MoLiCs$_{2}$F$_{6}$ (No. 225) / r2SCAN+U / hull distance: 3 meV atom⁻¹ / crystallographic density D$_{x}$: 4.95 g/cm^3
La$_{6}$PSe$_{2}$S$_{3}$ (No. 12) / r2SCAN+rVV10 / worst-axis resistivity scaling figure of merit ρ$_{0}$ × λ: 21.7 ×10⁻¹⁶ Ω m²
BiLuSe$_{2}$ (No. 166), (01$\bar{1}$5) face / r2SCAN+rVV10 (remark: perhaps lowered by a distortion) / γ$_{surf}$: 0.41 J m-2
C$_{30}$H$_{28}$CuN$_{8}$O$_{6}$S$_{2}$ (No. 2), (010) face, H (out of H$_{2}$N) termination above C, HN (out of H$_{2}$N), C, C, H, C, C, HO$_{2}$, C, H, N, C, N, C$_{2}$H$_{3}$O, C, C$_{2}$H$_{2}$, C, H, H, 2 H and 2 C, from the bulk band edges / HSE06 / surface electron affinity: 4.63 eV
Al$_{10}$Si$_{2}$O$_{19}$ (No. 6) / r2SCAN / centre wavenumber of the strongest Raman band: 316 cm-1 / percentage share of the strongest Raman line in the spectrum's area: 13 / scattering efficiency of the strongest Raman line: 8.0 ×10⁻⁹ per cm per sr / combined scattering efficiency of all Raman-active modes: 60 ×10⁻⁹ per cm per sr / ⟨ε$_{∞}$⟩: 2.64
NaZn$_{2}$(SO$_{3}$)$_{2}$(OH)·H$_{2}$O (No. 2) / r2SCAN+rVV10 / Pugh ratio (K/G): 2.24 / P-wave velocity V$_{P}$: 5.04 km/s / sound velocity v$_{T}$ (shear mode): 2.67 km/s / mean sound speed: 2.98 km/s / Debye characteristic temperature: 401 K / amorphous limit of the lattice thermal conductivity: 1.2 W m-1 K-1
Na4SnS4 (P-421c) / r2SCAN / specific heat capacity at constant volume c$_{V}$ (T = 298 K): 0.616 J g⁻¹ K⁻¹
SrCu2Sb2 (C2/m) / r2SCAN / formation energy from the elements: -0.50 eV per atom
germanium (Ge), vacancy–B defect pair (V$_{Ge}$–B$_{Ge}$) / HSE06 / (0/1-) charge transition level above the VBM: 0.16 eV / (0/1-) charge transition level below the CBM: 0.59 eV / (1-/2-) charge transition level above the VBM: 0.41 eV / (1-/2-) charge transition level below the CBM: 0.34 eV / (2-/3-) charge transition level above the VBM: 0.62 eV / (2-/3-) charge transition level below the CBM: 0.13 eV
Bi$_{2}$CaSe$_{4}$ (No. 166), valence-band holes / r2SCAN with spin–orbit coupling (remark: The undoped crystal's own electrons and holes change the coefficient by 10 μV/K or more up to 10¹⁸ per cm³ at 600 K and up to 10¹⁹ at 900 K, and the second set's often at heavier doping and lower temperature too. Those values, of which some even have their sign reversed, hang on the gap, and on giving electrons and holes the same relaxation time. r2SCAN usually makes a gap too narrow. HSE06 gives these bands a gap of 0.58 eV) / S (300 K, doping 1e+18 cm⁻³): 380 μV/K / S (300 K, doping 1e+19 cm⁻³): 201 μV/K / S (300 K, doping 1e+20 cm⁻³): 85 μV/K
GdAlH6 (R-3m), on the lattice of PrAlH6 / HSE06+BSE (remark: doubtful) / E$_{b}$^exc of the direct-exciton ground state: 0.382 eV / energy of the first bright exciton: 3.218 eV / 589 nm refractive index with excitonic contributions included: 2.756
YAG (Y3Al5O12) (Ia-3d), holes / r2SCAN with spin–orbit coupling / maximum PF/τ at room temperature: 9.1 ×10¹⁰ W/(m K² s) / maximum PF/τ at 600 K: 12 ×10¹⁰ W/(m K² s) / maximum PF/τ at 900 K: 12 ×10¹⁰ W/(m K² s)
Hf$_{4}$N$_{2}$AsTe (No. 187) / HSEsol / calculated energy gap: 0.00 eV
Ca$_{8}$Mo$_{7}$O$_{32}$As (No. 81) / r2SCAN+U / mean atomic volume: 12.9 Å³/atom
BaPbF6 (R-3) / r2SCAN / avg. Bader charge (Ba): 1.78 e / avg. Bader charge (Pb): 2.50 e / avg. Bader charge (F): -0.71 e
AlCa$_{3}$As$_{3}$ (No. 62) / r2SCAN / principal EFG component V$_{zz}$ at the Al site: -0.37 ×10²¹ V/m² / asymmetry parameter η of the Al EFG tensor: 0.86 / magnitude of the Al quadrupole coupling constant: 1.33 MHz / max. NQR freq. (Al): 0.358 MHz
RbNa2HgF8 (P-1) / r2SCAN / electron effective mass m$_{n}$* (density of states): 37 mₑ / effective density of states at the conduction band edge at room temperature: 5.7e+21 cm⁻³ / energy difference from the first conduction band to the next with the same spin: 0.00 eV / density-of-states mass m$_{d}$* for holes: 40 mₑ / effective valence band density of states (300 K): 6.5e+21 cm⁻³ / spacing between the uppermost valence band and the next one of like spin: 0.00 eV
CuZn2AlS4 (I-42m), Mg on Al's site, in the growth that favours it most / r2SCAN with HSE06 band edges (remark: further charges may be stable) / energy of formation for net charge 0 with the electron chemical potential at the VBM: 1.05 eV / energy of formation for net charge -1 with the electron chemical potential at the VBM: 1.57 eV
Sn$_{6}$V$_{6}$Nb (No. 191) / r2SCAN / occupation n_4d per Nb atom: 4.5 / occupied Nb 4d band center relative to the Fermi level: -2.00 eV / occupation n_3d per V atom: 4.0 / occupied V 3d band center relative to the Fermi level: -1.82 eV / occupation n_5s per Sn atom: 1.4 / occupied Sn 5s band center relative to the Fermi level: -8.01 eV
CaCu2Si2 (I4/mmm), (001) surface, ending in Si over 2 Cu / r2SCAN / workfunction: 4.70 eV
SnSi$_{2}$S$_{6}$ (No. 15), at 600 kelvin / r2SCAN / 3rd-order/2nd-order force ratio in percent for thermal displacements with classical statistics: 23 / percent 4-phonon contribution to τ⁻¹ of heat-carrying phonons: 23 / wave-like tunneling share of κ$_{L}$ in percent: 16
Rh$_{5}$Ti$_{4}$Y (No. 123) / r2SCAN / Im ε$_{inter}$ at ħω = 3 eV: 19 / Im ε$_{inter}$ at ħω = 5 eV: 12
Ca3ZnV4(PO4)8 (C2/m) / r2SCAN+U / mean atomic volume: 11.7 Å³/atom
scandium vanadate (ScVO$_{4}$) (No. 63), F-for-O substitution, 8f site at (0, 0.24, 0.04), most favorable growth conditions for the defect / r2SCAN with HSE06 band edges (remark: further charges may be stable) / energy of formation for net charge +1 with the electron chemical potential at the VBM: -2.29 eV / energy of formation for net charge 0 with the electron chemical potential at the VBM: 1.06 eV
ordered Mg$_{0.75}$Hg$_{0.25}$Te (No. 121) / HSE06 / calculated energy gap: 2.24 eV
MgPt2 (I41/amd) / r2SCAN / g(E$_{F}$): 0.37 per eV per atom
MgRb$_{2}$Po$_{2}$ (No. 72) / HSE06 / calculated minimum vertical gap between the valence and conduction bands: 2.39 eV / bandgap calculated with spin–orbit coupling (SOC): 1.65 eV / calculated minimum direct band gap with spin-orbit coupling: 1.65 eV
Ga$_{2}$Cu$_{3}$Pt$_{4}$ (No. 12) / r2SCAN / bulk modulus B: 202 GPa
VFe$_{2}$Si (No. 225) / r2SCAN / R at λ = 450 nm: 61 % / R at λ = 550 nm: 57 % / R at λ = 633 nm: 55 % / R at λ = 650 nm: 55 %
AgCs$_{3}$O$_{2}$ (No. 58) / r2SCAN+rVV10 shifted to the HSE06 gap / RI at 589 nm (along a): 1.99 / n$_{b}$(589 nm): 2.02 / refractive index along the c axis at 589 nm: 2.01
LaKRb$_{2}$Br$_{6}$ (No. 14) / r2SCAN+rVV10 / occupied La 4f band centre relative to the VBM: -0.39 eV / occupation n_4p per Br atom: 5.6 / occupied Br 4p band centre relative to the VBM: -0.67 eV
CaAg2SnSe4 (I222) / r2SCAN+rVV10 / hull distance: 69 meV atom⁻¹ / cohesive energy (E$_{coh}$): 3.58 eV per atom / crystallographic density D$_{x}$: 5.52 g/cm^3 / DFT+SOC formation energy: -0.726 eV per atom